Computed values

r²SCAN predicts that AcSbO (P4/nmm) (no spin) has a formation energy per atom of -2.12 eV per atom. PET-OMat-S+D3(BJ) (machine-learned potential) predicts that a 2D sheet of SnSSe (P3m1) (3 layers) has a cleavage energy Ecl of 0.36 J m⁻². GGA-PBEsol gives zinc-blende ZnS (F-43m) (+0.75% uniaxial strain along [111]) a vt (polycrystal) of 2.866 km s⁻¹ and a Debye temperature from elastic constants of 356.1 K. When unstrained ZnS (sphalerite, F-43m) is measured, the transverse speed of sound is 2.56 km/s (mean value for mineral). When unstrained ZnS (zinc blende, F-43m) is measured, the Debye temperature is 350 K (from elastic constants). PBE+D3(BJ) predicts that a 2D sheet of Ta2GaBiSe8 (P2) (2 layers) has a cleavage energy Ecl of 0.39 J m⁻².